DFT results

Pd2SiSe4 [I4/m], (110) surface, slab: large by the study of adsorption in HSE06 (starting from r²SCAN's structures) -> ΔE_ads(CO) at the HSE06 level -1.28 eV
β-NaFeO2-type CdGeN2 (100), slab: large by the study of adsorption in HSE06 (starting from r²SCAN's structures) -> ΔE_ads(CO) at the HSE06 level -1.28 eV